DFT results

With r2SCAN+U, we obtain for Cs2CeInBr6 (space group Pmmn) a μ_0M of 0.026 T. Calculations on tetragonal ZrMn2Si2 (space group I4/mmm) with r²SCAN yield a μ_0M of 0.72 T and a spin polarisation at the Fermi level of -14 %. Calculations on K4Cu3Br10 (space group I4/mmm) with r2SCAN+U+rVV10 yield a μ_0M of 0.010 T and a spin polarisation at the Fermi level of -13 %. With r²SCAN, we obtain for monoclinic Y6Ge2C (space group P21/c) a μ_0M of 0.18 T and a spin polarisation at the Fermi level of -17 %.